DFT results

hexagonal SrIrGa2 intermetallic in P63/mmc, No. 194; r2SCAN meta-GGA; bulk modulus B0: 78 GPa